Calculated properties

Th2Tl in I4/mcm by r²SCAN with the coupling to phonons -> Sommerfeld coefficient γ in r2SCAN 7.71 mJ/(mol K²)
AsIr2 in Fm-3m by r²SCAN with the coupling to phonons -> Sommerfeld coefficient γ in r2SCAN 2.38 mJ/(mol K²)
SrRh3B2 in P6/mmm by r²SCAN with the coupling to phonons -> Sommerfeld coefficient γ in r2SCAN 3.39 mJ/(mol K²)
S5Sc4Tb in R-3m by r²SCAN with the coupling to phonons -> Sommerfeld coefficient γ in r2SCAN 21.54 mJ/(mol K²)